CuZn2O3 in P63/mmc
functional: r2SCAN meta-GGA
volume: 11.1 Å³/atom

Cs12Cd6Te11 in Cm, #8
functional: r2SCAN+rVV10
bulk modulus: 15 GPa

cubic RuAl(100)/triclinic Nb2Se9(001)
functional: r2SCAN+rVV10 with HSE06 band edges
remark: this method failed a lab check: a barrier's change between two metals on one substrate
electron barrier: 0.92 eV
hole barrier: 0.56 eV

Zn2OSe(101) surface in I-42d, #122, top layer a half-occupied layer of Zn, then Se
functional: r2SCAN meta-GGA
surface energy: 0.66 J/m2

Y6Bi5Te7 in C222, compare: mixture
functional: PBEsol against the same mixture
energy in PBEsol above the mixture of its competing phases: 8 meV per atom

CaHgO2(01-12) surface in R-3m, #166
functional: r2SCAN+rVV10
surface semilocal electron affinity: 2.74 eV
surface semilocal ionisation energy: 5.64 eV

Cu2SbTe2 in P6_3/mmc, #194
functional: r2SCAN+rVV10
bulk modulus: 47 GPa

Co3Ni12Ga in P4/mmm, #123
functional: r2SCAN meta-GGA
nearest neighbours (Co–Ni): 2.46 Å
nearest neighbours (Ni–Ni): 2.46 Å
nearest neighbours (Ni–Ga): 2.47 Å

CrMnPt4Al2 in P4/mmm, #123
functional: DFT (PBEsol)
remark: not the ground state
elastic constant C11: 257.2 GPa
elastic constant C12: 164.0 GPa
elastic constant C13: 174.5 GPa
elastic constant C33: 302.2 GPa
elastic constant C44: 98.78 GPa
Poisson's ratio (Hill average): 0.327

TaNbO4 in Pmn2_1, #31, pressure: 5 GPa
functional: r2SCAN meta-GGA
volume: 11.6 Å³/atom

CdInPS in R3m
functional: r2SCAN+rVV10
field gradient Vzz (Cd): -6.59 ×10²¹ V/m²
field gradient's asymmetry (Cd): 0.00
field gradient Vzz (In): 9.56 ×10²¹ V/m²
field gradient's asymmetry (In): 0.00
quadrupole coupling size (In): 178 MHz
highest NQR line (In): 29.7 MHz

Ba6AgAu2P in R3, #146
functional: r2SCAN meta-GGA
mean Bader charge (Ba): 1.10 e
mean Bader charge (Ag): -1.43 e
mean Bader charge (Au): -1.62 e
mean Bader charge (P): -1.97 e